ThIr2Si2 in P4/nmm was studied in r2SCAN, with independent particles, where its film's extinction coefficient k at 365 nm equals 2.34 and its film's refractive index n at 365 nm equals 2.76.
Within r2SCAN, with independent particles, Ti2W3Re2Os in R-3m is found to have a film's extinction coefficient k at 365 nm of 3.23 and a film's refractive index n at 365 nm of 3.86.
fluorite-type PtGa2 was studied in r2SCAN, with independent particles, where its film's extinction coefficient k at 365 nm equals 2.10 and its film's refractive index n at 365 nm equals 2.58.
ScV3O9 in C2/c was studied in r2SCAN+U with the gap of HSE06, with independent particles, where its film's extinction coefficient k at 365 nm equals 0.00 and its film's refractive index n at 365 nm equals 2.22.
Within r2SCAN+rVV10 with the gap of HSE06, with independent particles, chalcopyrite MnGeAs2 is found to have a film's extinction coefficient k at 365 nm of 1.90 and a film's refractive index n at 365 nm of 3.71.
Within r2SCAN with the gap of HSE06, with independent particles, zincblende GeSi is found to have a film's extinction coefficient k at 365 nm of 1.80 and a film's refractive index n at 365 nm of 5.02.
Within r2SCAN, with independent particles, Sc5Ir2Ga5 in Immm is found to have a film's extinction coefficient k at 365 nm of 2.54 and a film's refractive index n at 365 nm of 2.70.
HfTiO2 in Imm2 was studied in r2SCAN+U with the gap of HSE06, with independent particles, where its film's extinction coefficient k at 365 nm equals 2.57 and its film's refractive index n at 365 nm equals 2.75.